Simulation summary

r2SCAN+rVV10 gives CsLi2Cl3 (Pbcn) an energy above hull (E_hull) of 1 meV per atom, an E_coh per atom of 3.52 eV per atom and a mass density of 2.78 g/cm3.

r2SCAN+U predicts that KSrCrF6 (P-31c) has an energy above hull (E_hull) of 58 meV per atom and a mass density of 3.19 g/cm3.